AgPd2Mg7 (P3m1, no. 156) was studied in r²SCAN, where its average QTAIM charge of Mg equals 1.43 e, its average QTAIM charge of Pd equals -3.46 e and its average QTAIM charge of Ag equals -3.09 e. SrAg2V4O12 (P4/nbm) was studied in r²SCAN, where its average QTAIM charge of Ag equals 0.81 e, its average QTAIM charge of Sr equals 1.70 e, its average QTAIM charge of V equals 2.25 e and its average QTAIM charge of O equals -1.03 e. NpBiRb2Se4 (P2/m, no. 10) was studied in r²SCAN+rVV10, where its average QTAIM charge of Rb equals 0.79 e, its average QTAIM charge of Bi equals 1.19 e, its average QTAIM charge of Np equals 1.80 e and its average QTAIM charge of Se equals -1.14 e. Within r²SCAN, Lu3Li2Ge3 (Cmcm, no. 63) is found to have an average QTAIM charge of Li of 0.83 e, an average QTAIM charge of Lu of 1.43 e and an average QTAIM charge of Ge of -1.98 e. Within r²SCAN, Y8Ge5S (I-4, no. 82) is found to have an average QTAIM charge of Y of 1.58 e, an average QTAIM charge of Ge of -2.20 e and an average QTAIM charge of S of -1.63 e. Within r²SCAN+rVV10, C13H19NO3 (P-1) is found to have an average QTAIM charge of C of 0.23 e, an average QTAIM charge of H of 0.10 e, an average QTAIM charge of O of -1.23 e and an average QTAIM charge of N of -1.30 e. Within r²SCAN, RhRuZrMg (P4mm, no. 99) is found to have an average QTAIM charge of Mg of 1.57 e, an average QTAIM charge of Zr of 1.57 e, an average QTAIM charge of Ru of -1.59 e and an average QTAIM charge of Rh of -1.55 e. Within r²SCAN+U, V2NaO4 (C2/c, no. 15) is found to have an average QTAIM charge of Na of 0.90 e, an average QTAIM charge of V of 2.05 e and an average QTAIM charge of O of -1.25 e. Within r²SCAN, Hf2Fe3Pt (P63/mmc) is found to have an average QTAIM charge of Hf of 1.45 e, an average QTAIM charge of Fe of -0.32 e and an average QTAIM charge of Pt of -1.92 e. Within r²SCAN, Al4Pt3MnY2 (P-4m2, no. 115) is found to have an average QTAIM charge of Y of 1.78 e, an average QTAIM charge of Mn of -0.09 e, an average QTAIM charge of Pt of -3.29 e and an average QTAIM charge of Al of 1.60 e. CuSrGe (I41md, no. 109) was studied in r²SCAN, where its average QTAIM charge of Sr equals 1.38 e, its average QTAIM charge of Cu equals -0.42 e and its average QTAIM charge of Ge equals -0.96 e. Within r²SCAN, NaBiMoO8S (I-4, no. 82) is found to have an average QTAIM charge of Na of 0.91 e, an average QTAIM charge of Bi of 2.18 e, an average QTAIM charge of Mo of 2.76 e, an average QTAIM charge of S of 4.05 e and an average QTAIM charge of O of -1.24 e. Within r²SCAN, HfNa2Se3 (C2/m, no. 12) is found to have an average QTAIM charge of Na of 0.86 e, an average QTAIM charge of Hf of 2.15 e and an average QTAIM charge of Se of -1.29 e. Sn2Ba3N2 (P21/m, no. 11) was studied in r²SCAN+rVV10, where its average QTAIM charge of Ba equals 1.30 e, its average QTAIM charge of Sn equals -0.27 e and its average QTAIM charge of N equals -1.69 e. RbAs (P212121, no. 19) was studied in r²SCAN+rVV10, where its average QTAIM charge of Rb equals 0.74 e and its average QTAIM charge of As equals -0.74 e. Within r²SCAN, Co2ScP2 (I4/mmm, no. 139) is found to have an average QTAIM charge of Sc of 1.63 e, an average QTAIM charge of Co of -0.05 e and an average QTAIM charge of P of -0.77 e. Within r²SCAN+rVV10, C7H19Cl2N3OPtS (Cc) is found to have an average QTAIM charge of N of -1.26 e, an average QTAIM charge of H of 0.09 e, an average QTAIM charge of Pt of 0.58 e, an average QTAIM charge of C of 0.38 e, an average QTAIM charge of O of -1.35 e and an average QTAIM charge of S of 1.42 e. Mg12Ga6Sn (R-3) was studied in r²SCAN, where its average QTAIM charge of Mg equals 1.34 e, its average QTAIM charge of Ga equals -2.12 e and its average QTAIM charge of Sn equals -3.31 e. TiGaLaO5 (C2/c, no. 15) was studied in r²SCAN, where its average QTAIM charge of La equals 2.22 e, its average QTAIM charge of Ga equals 1.91 e, its average QTAIM charge of Ti equals 2.38 e and its average QTAIM charge of O equals -1.30 e. Within r²SCAN, Ir2MgSc8 (C2/m, no. 12) is found to have an average QTAIM charge of Sc of 1.16 e, an average QTAIM charge of Mg of -1.97 e and an average QTAIM charge of Ir of -3.64 e. Within r²SCAN, In2AuCa (Cmcm, no. 63) is found to have an average QTAIM charge of Ca of 1.40 e, an average QTAIM charge of Au of -1.38 e and an average QTAIM charge of In of -0.01 e. Ru5Ta4Hf (P4/mmm, no. 123) was studied in r²SCAN, where its average QTAIM charge of Hf equals 1.51 e, its average QTAIM charge of Ta equals 1.21 e and its average QTAIM charge of Ru equals -1.27 e. AlZn3Ca3 (C2/m, no. 12) was studied in r²SCAN, where its average QTAIM charge of Ca equals 1.32 e, its average QTAIM charge of Zn equals -1.36 e and its average QTAIM charge of Al equals 0.12 e. MnCrTi3P6O24 (P1, no. 1) was studied in r²SCAN+U, where its average QTAIM charge of Mn equals 1.64 e, its average QTAIM charge of Cr equals 2.20 e, its average QTAIM charge of Ti equals 2.52 e, its average QTAIM charge of P equals 3.91 e and its average QTAIM charge of O equals -1.45 e. InRhPr (P-62m, no. 189) was studied in r²SCAN, where its average QTAIM charge of Pr equals 1.43 e, its average QTAIM charge of Rh equals -1.37 e and its average QTAIM charge of In equals -0.07 e. Within r²SCAN, YInGe (Cmcm) is found to have an average QTAIM charge of Y of 1.60 e, an average QTAIM charge of In of -0.21 e and an average QTAIM charge of Ge of -1.39 e. ZnCo2Ta2 (P4/mbm, no. 127) was studied in r²SCAN, where its average QTAIM charge of Ta equals 1.13 e, its average QTAIM charge of Co equals -1.07 e and its average QTAIM charge of Zn equals -0.13 e. Within r²SCAN, MoTa (Pm-3m, no. 221) is found to have an average QTAIM charge of Ta of 0.56 e and an average QTAIM charge of Mo of -0.56 e. Within r²SCAN+rVV10, beryllium telluride (P-3m1, no. 164) is found to have an average QTAIM charge of Be of 1.56 e and an average QTAIM charge of Te of -1.56 e. Within r²SCAN, PtNi3Hf4 (Pmm2, no. 25) is found to have an average QTAIM charge of Hf of 1.58 e, an average QTAIM charge of Ni of -1.43 e and an average QTAIM charge of Pt of -2.02 e. Within r²SCAN, TiRhIn5 (P4/mmm) is found to have an average QTAIM charge of Ti of 1.08 e, an average QTAIM charge of Rh of -0.96 e and an average QTAIM charge of In of -0.02 e. Pt3BaAs (Cmcm, no. 63) was studied in r²SCAN, where its average QTAIM charge of Ba equals 1.32 e, its average QTAIM charge of Pt equals -0.51 e and its average QTAIM charge of As equals 0.19 e.